First-principles data

formula; symmetry; functional; remark; result
cubic K3MoSe4; I-43m, No. 217; TM; another spin order may be lower; net moment per formula unit 1.00 μB
triclinic RuCo3NiAg3; P1, No. 1; PBEsol; another spin order may be lower; magnetic moment 5.98 μB/formula unit